Computed values

## Ga4SiO8 (C2/m), Mn_Ga center, site 4i at 0.46 0 0.28
r2SCAN with HSE06 band edges results
remark: further charges may be stable
transition level above valence band (0/-1): 2.88 eV
transition level below conduction band (0/-1): 1.71 eV

## MnCu3 (P63/mmc)
DFT-r2SCAN results
volume: 12.3 Å³ per atom

## Hf2AsP (R3m)
DFT-r2SCAN results
formation energy: -1.30 eV per atom

## La2Ni3RuAs4 (P-4m2)
DFT-r2SCAN results
resistivity times mean free path along worst axis: 40.5 ×10⁻¹⁶ Ω m²
spin polarisation of current: 13 %

## thorium tritelluride (ThTe3) (P21/m), n-type carriers
r2SCAN + spin-orbit coupling results
remark: The undoped crystal's own electrons and holes change the coefficient by 10 μV/K or more up to 10¹⁸ per cm³ at 600 K and up to 10¹⁹ at 900 K, and the second set's often at heavier doping and lower temperature too. Those values hang on the gap, and on giving electrons and holes the same relaxation time. r2SCAN usually makes a gap too narrow
Seebeck coefficient at 600 K (doping 1e+18 per cm³): -485 μV/K
Seebeck coefficient at 600 K (doping 1e+19 per cm³): -440 μV/K
Seebeck coefficient at 600 K (doping 1e+20 per cm³): -249 μV/K
Seebeck coefficient at 600 K (doping 1e+21 per cm³): -85 μV/K

## amorphous Si69C13N18 (at.%, 2.655 g/cc)
r2SCAN+rVV10 results
remark: a learned potential made the glass
Young's modulus: 172.023 GPa
mean bond length: 2.066 Å
formation energy: -0.121 eV/atom
pressure: -1.645 GPa

## dilead trioxide (Pb2O3) (Cmcm)
r2SCAN+rVV10 results
electrons per atom (filled shells, Pb 6s): 1.4
band centre from the valence band top (filled shells, Pb 6s): -6.32 eV
electrons per atom (filled shells, Pb 6p): 0.9
band centre from the valence band top (filled shells, Pb 6p): -3.36 eV
electrons per atom (filled shells, O 2p): 4.9
band centre from the valence band top (filled shells, O 2p): -2.39 eV

## TiCo6Sn6 (P6/mmm)
DFT-r2SCAN results
sizes of spin moments (with spin-orbit coupling, Ti): 1.17 μB
sizes of spin moments (with spin-orbit coupling, Co): 1.34 μB

## NiPtB2 (I-4m2), at 4.5 GPa
HISS+SOC results
calculated band gap: 0.00 eV

## C10H12N2O10S2Zn (P21/c)
r2SCAN+rVV10 results
quadrupole coupling size (Zn): 9.87 MHz
highest NQR line (Zn): 2.91 MHz
field gradient Vzz (S): 0.80 ×10²¹ V/m²
field gradient's asymmetry (S): 0.52
quadrupole coupling size (S): 1.34 MHz
highest NQR line (S): 0.701 MHz

## ZrH2I6 (C2/c)
r2SCAN+rVV10 results
field gradient Vzz (Zr): -1.94 ×10²¹ V/m²
field gradient's asymmetry (Zr): 0.37
quadrupole coupling size (Zr): 8.26 MHz
highest NQR line (Zr): 2.41 MHz
field gradient Vzz (H): 1.30 ×10²¹ V/m²
field gradient's asymmetry (H): 0.03

## LaYPd4 (Cmcm)
DFT-r2SCAN results
electrons per atom (filled shells, La 5d): 2.2
band centre from the Fermi level (filled shells, La 5d): -3.05 eV
electrons per atom (filled shells, La 4f): 0.2
band centre from the Fermi level (filled shells, La 4f): -2.75 eV
electrons per atom (filled shells, Y 4d): 1.8
band centre from the Fermi level (filled shells, Y 4d): -2.38 eV

## Pb2SeS (R-3m), 1 + 1 superlattice
SevenNet-0 (machine-learned potential) results
bulk modulus: 46 GPa

## Fe12O13 (P1)
r2SCAN+U shifted to the HSE06 gap results
calculated onset above band gap: 0.02 eV
onset of direct absorption at 10 per μm: 2.38 eV
direct absorption at 589 nm: 6.1 per μm
efficiency of an ideal solar cell 0.5 μm thick by direct absorption: 21.8 %

## ZnNiCr4S8 (F-43m)
r2SCAN and HSE06 results
largest shear thickness coupling k2: 1.0 %
largest clamped film e31f: 0.22 C/m²
largest harvesting figure: 0.5 GPa

## amorphous Ge12Si18Sb23Te26.3Se20.7 (at.%)
DFT-HSE06 results
remark: a learned potential made the glass
calculated gap without tail states: 1.501 eV

## CaPd3In2 (P63/mmc)
DFT-r2SCAN results
interband ε2 (3 eV): 7.7
interband ε2 (5 eV): 4.8

## LiHAt (C2/m)
r2SCAN shifted to the HSE06 gap + spin-orbit coupling results
onset of direct absorption at 1 per μm: 4.10 eV
calculated onset above band gap: 0.04 eV
onset of direct absorption at 10 per μm: 4.39 eV
direct absorption at 589 nm: 0.00 per μm
efficiency of an ideal solar cell 0.5 μm thick by direct absorption: 0.0 %

## TiCuGa (F-43m)
DFT-r2SCAN results
volume: 15.7 Å³ per atom

## LaSr4 (R-3m)
r2SCAN+SOC results
density of states within about 0.2 eV of the Fermi level: 1.223 states/eV per atom

## Fe2Pt3(100) slab (Fdd2), 9.2 Å film
r2SCAN+rVV10 results
calculated band gap: 0.00 eV

## TbBi2O4Br (P4/mmm), at 600 K
DFT-r2SCAN results
median speed (heat carriers along the best direction): 2.0 km/s
median lifetime (heat carriers along the best direction): 7.1 ps

## NiSbAsO6 (P-31c), at 300 K
r2SCAN+U results
lattice thermal conductivity within one 100 nm grain (a): 8.8 W/(m K)
lattice thermal conductivity within one 100 nm grain (b): 8.8 W/(m K)
lattice thermal conductivity within one 100 nm grain (c): 5.3 W/(m K)

## PtIn2 on 3C-SiC(110)
r2SCAN with HSE06 band edges results
remark: this method failed its lab check
electron barrier: 0.92 eV
hole barrier: 1.31 eV